DFT results

Task: estimate the PBEsol, harmonic result for NaCaScF6 (P3).
Answer: ratio of the lowest phonon gap's upper edge to its lower (1 if there is no gap) by PBEsol 1, zero-point energy by PBEsol 50.0 meV per atom, vibrational entropy at 298 K by PBEsol 202.5 J/(mol K) and harmonic heat capacity at 298 K by PBEsol 192.6 J/(mol K)